DFT results

formula, space group, case, functional, Sommerfeld coefficient [mJ/(mol K²)]
orthorhombic Ti₃Nb(010), "Amm2, no. 38", slab thickness = 4.7 Å, PBEsol+DMFT, 23.836